DFT results

Formula & Space group & Functional & Result \\
\hline
Na & Im-3m & EAM (force field) & volume of the unit cell (2 atoms) 78.99 Å³; volume per atom 39.49 Å³ \\
InAl2P2N & Imm2 & PET-OMAD-S (machine-learned potential) & cell volume V (Z = 2) 218.5 Å³ \\